Simulation summary

PBEsol run on Mg2Zn2S2SeTe (Pmm2), 1/1 superlattice finished: hole effective mass (harmonic mean over directions) = 0.578 mₑ
r²SCAN run on CsLi2F3 (Immm) finished: lowest optical phonon frequency at Γ (imaginary shown as negative) = 104.1 1/cm
optB88-vdW run on HfZrTa2N4 (Pmm2) finished: DOS near E_F (about ±0.2 eV) = 0.313 states/eV per atom
r2SCAN+U run on magnesioferrite (magnesium ferrite) finished: 1D u_rms(Mg) at 298 K = 0.071 Å, 1D u_rms(Fe) at 298 K = 0.067 Å, 1D u_rms(O) at 298 K = 0.071 Å
r2SCAN+rVV10 shifted to the HSE06 gap run on C10H13NO4 (P-1) finished: threshold energy for direct absorption of 1 per micrometer = 3.86 eV, calculated absorption onset relative to the band gap = 0.20 eV, threshold energy for direct absorption of 10 per micrometer = 4.74 eV, direct-transition absorption coefficient α(589 nm) = 0.00 per μm, limiting efficiency of a 0.5-micrometre-thick solar cell based on the direct absorption spectrum = 0.2 %
r2SCAN+rVV10 with HSE06 band edges run on cubic LuRh2 (110) contact on trigonal Te (10-10) (remark: this method failed a lab check: a barrier's change between two metals on one substrate) finished: n-type Schottky barrier = 0.31 eV, p-type Schottky barrier = 0.10 eV
r2SCAN+rVV10 run on In8As7P (F-43m) finished: bulk modulus B = 61 GPa
r2SCAN+U+rVV10 run on InCrBr2Cl (P4/mmm) finished: chromium site moment = 3.52 Bohr magnetons
r²SCAN run on Rb2Ba4Nb11O22 (I4/mmm) finished: calculated E_gap = 0.00 eV
r2SCAN+rVV10 run on IrMoO5 (P21/c) finished: crystal density = 7.72 g/cm3, E_compound − E_competing phases = 40 meV atom⁻¹, cohesion energy = 5.56 eV per atom, DOS at the Fermi level = 0.27 per eV per atom
r²SCAN run on BaMgZnGa (R3m) finished: spectral extent of optical hyperbolicity = 0.00 eV, average interband ε₂ between 800 and 2500 nm = 31
r2SCAN+rVV10 run on tetragonal InGaSb2 (100) [zincblende (110)]/bixbyite-type Pr2O3 (110) junction finished: interface separation energy = 0.569 J m⁻², d_min (film–substrate) = 2.13 Å, interfacial dipole = 1.62 eV
Boltzmann equation in PET-MAD, on a structure that the potential relaxed and DFT didn't run on Be2GeS4 (I-42m), temperature: 300, grain: 20 finished: relative weight of the Wigner coherence term in κ_lat at room temperature (BTE with an ML interatomic potential) = 0.00 %, fractional four-phonon scattering rate Γ_4/Γ_tot of heat-carrying phonons at room temperature from the Boltzmann transport equation (BTE) using an ML interatomic potential = 3.0 %, phonon MFP at 50% of cumulative κ_L at room temperature from the Boltzmann transport equation with an MLIP = 133.9 nm, phonon thermal conductivity along a at room temperature from the BTE with MLIP force constants = 23.71 W m-1 K-1, lattice thermal conductivity κ_b at room temperature from BTE calculations with an ML potential = 23.71 W m-1 K-1, phonon thermal conductivity along the c axis at room temperature from the BTE with an ML potential = 31.08 W m-1 K-1
r2SCAN+rVV10 run on TlPuSe4 (P4/nbm) finished: mean net atomic charge of Tl from Bader analysis = 0.58 e, mean net atomic charge of Pu from Bader analysis = 1.70 e, mean net atomic charge of Se from Bader analysis = -0.57 e
r²SCAN run on TlBrO4 (Pnma) finished: energy above the ground-state hull = 342 meV atom⁻¹, cohesion energy = 2.49 eV per atom, crystal density = 5.42 g/cm3, E_form (SOC) = 0.009 eV per atom
r²SCAN run on Sc8O3N5 (R-3m) finished: daylight transmission at 10 nm thickness = 92 %, spectral extent of optical hyperbolicity = 0.00 eV, average interband ε₂ between 800 and 2500 nm = 1.2